2H-Te$_2$V in No. 194 (temperature: 300) was studied in Boltzmann equation in r2SCAN+D4 (remark: without scattering by spins), where its average lattice thermal conductivity at room temperature from the Boltzmann transport equation with r2SCAN equals 13.86 W/m·K, its minimum over directions of the lattice thermal conductivity κ$_l$ at room temperature from r2SCAN Boltzmann transport equals 1.63 W/m·K and its κ$_L$,max/κ$_L$,min (r2SCAN+vdW, 300 K) equals 12.2.
Within Boltzmann equation in r2SCAN, HfNiPtBe3 in P213 (temperature: 300) is found to have an average lattice thermal conductivity at room temperature from the Boltzmann transport equation with r2SCAN of 10.22 W/m·K, a minimum over directions of the lattice thermal conductivity κ$_l$ at room temperature from r2SCAN Boltzmann transport of 10.22 W/m·K, a max-to-min anisotropy ratio of the phonon thermal conductivity at room temperature from r²SCAN BTE calculations of 1.00, an average phonon broadening relative to mode frequency at room temperature from the BTE with the r2SCAN functional of 0.71 % and a fraction of the phonon thermal conductivity carried by interband tunneling at room temperature (r2SCAN BTE) of 1.41 %.
orthorhombic As$_4$CdZn in No. 22 (temperature: 300) was studied in Boltzmann equation in r2SCAN+rVV10, where its average lattice thermal conductivity at room temperature from the Boltzmann transport equation with r2SCAN equals 3.76 W/m·K, its lattice thermal conductivity along the least conductive direction at room temperature (dispersion-corrected r2SCAN) equals 3.06 W/m·K, its κ$_L$,max/κ$_L$,min (r2SCAN+vdW, 300 K) equals 1.6, its mean relative phonon linewidth at room temperature (dispersion-corrected r2SCAN) equals 2.0 % and its fraction of the phonon thermal conductivity carried by interband tunneling at room temperature (r2SCAN BTE) equals 2.59 %.
Within Boltzmann equation in r2SCAN, tetragonal AgGaP$_4$SiSn in No. 82 (temperature: 300, grain: 50) is found to have an average lattice thermal conductivity at room temperature from the Boltzmann transport equation with r2SCAN of 14.95 W/m·K, a minimum over directions of the lattice thermal conductivity κ$_l$ at room temperature from r2SCAN Boltzmann transport of 14.17 W/m·K, a max-to-min anisotropy ratio of the phonon thermal conductivity at room temperature from r²SCAN BTE calculations of 1.08, an average phonon broadening relative to mode frequency at room temperature from the BTE with the r2SCAN functional of 0.82 %, a fraction of the phonon thermal conductivity carried by interband tunneling at room temperature (r2SCAN BTE) of 0.37 % and a direction-averaged κ$_L$ (r2SCAN, 300 K, 50 nm grains) of 3.3 W/m·K.
Within Boltzmann equation in r2SCAN, monoclinic Cu$_2$SiTe$_3$ in No. 9 (temperature: 300) is found to have an average lattice thermal conductivity at room temperature from the Boltzmann transport equation with r2SCAN of 6.16 W/m·K, a minimum over directions of the lattice thermal conductivity κ$_l$ at room temperature from r2SCAN Boltzmann transport of 6.04 W/m·K, a max-to-min anisotropy ratio of the phonon thermal conductivity at room temperature from r²SCAN BTE calculations of 1.05 and an average phonon broadening relative to mode frequency at room temperature from the BTE with the r2SCAN functional of 1.32 %.
Within Boltzmann equation in r2SCAN, trigonal Al$_4$P$_4$SZn in No. 156 (temperature: 300, grain: 20) is found to have an average lattice thermal conductivity at room temperature from the Boltzmann transport equation with r2SCAN of 27.56 W/m·K, a minimum over directions of the lattice thermal conductivity κ$_l$ at room temperature from r2SCAN Boltzmann transport of 15.39 W/m·K, a max-to-min anisotropy ratio of the phonon thermal conductivity at room temperature from r²SCAN BTE calculations of 2.19, an average phonon broadening relative to mode frequency at room temperature from the BTE with the r2SCAN functional of 0.70 %, a fraction of the phonon thermal conductivity carried by interband tunneling at room temperature (r2SCAN BTE) of 0.84 % and a κ$_l$,avg at room temperature and grain size d = 20 nm from r²SCAN Boltzmann transport calculations of 6.26 W/m·K.
Within Boltzmann equation in r2SCAN, monoclinic GePbSnTe$_3$ in No. 8 (temperature: 300) is found to have an average lattice thermal conductivity at room temperature from the Boltzmann transport equation with r2SCAN of 0.83 W/m·K, a minimum over directions of the lattice thermal conductivity κ$_l$ at room temperature from r2SCAN Boltzmann transport of 0.59 W/m·K, a max-to-min anisotropy ratio of the phonon thermal conductivity at room temperature from r²SCAN BTE calculations of 1.63, an average phonon broadening relative to mode frequency at room temperature from the BTE with the r2SCAN functional of 4.57 % and a fraction of the phonon thermal conductivity carried by interband tunneling at room temperature (r2SCAN BTE) of 17.27 %.
orthorhombic CuHfSe$_3$Tl in No. 63 (temperature: 300) was studied in Boltzmann equation in r2SCAN+rVV10, where its average lattice thermal conductivity at room temperature from the Boltzmann transport equation with r2SCAN equals 1.20 W/m·K, its minimum over directions of the lattice thermal conductivity κ$_l$ at room temperature from r2SCAN Boltzmann transport equals 0.53 W/m·K, its max-to-min anisotropy ratio of the phonon thermal conductivity at room temperature from r²SCAN BTE calculations equals 3.41, its average phonon broadening relative to mode frequency at room temperature from the BTE with the r2SCAN functional equals 3.53 % and its fraction of the phonon thermal conductivity carried by interband tunneling at room temperature (r2SCAN BTE) equals 11.50 %.
orthorhombic GeO$_8$Sn$_3$ in No. 65 (temperature: 300) was studied in Boltzmann equation in r2SCAN, where its average lattice thermal conductivity at room temperature from the Boltzmann transport equation with r2SCAN equals 29.98 W/m·K, its smallest principal value of the lattice thermal conductivity tensor at room temperature calculated with the r²SCAN functional equals 24.8 W/m·K, its max-to-min anisotropy ratio of the phonon thermal conductivity at room temperature from r²SCAN BTE calculations equals 1.47, its average phonon broadening relative to mode frequency at room temperature from the BTE with the r2SCAN functional equals 0.91 % and its fraction of the phonon thermal conductivity carried by interband tunneling at room temperature (r2SCAN BTE) equals 1.24 %.
trigonal Se$_4$SnZr in No. 164 (temperature: 300) was studied in Boltzmann equation in r2SCAN+rVV10 (remark: relaxed again to a c axis 9% shorter than its try's), where its average lattice thermal conductivity at room temperature from the Boltzmann transport equation with r2SCAN equals 7.04 W/m·K, its minimum over directions of the lattice thermal conductivity κ$_l$ at room temperature from r2SCAN Boltzmann transport equals 1.29 W/m·K, its max-to-min anisotropy ratio of the phonon thermal conductivity at room temperature from r²SCAN BTE calculations equals 7.70, its average phonon broadening relative to mode frequency at room temperature from the BTE with the r2SCAN functional equals 1.71 % and its fraction of the phonon thermal conductivity carried by interband tunneling at room temperature (r2SCAN BTE) equals 1.55 %.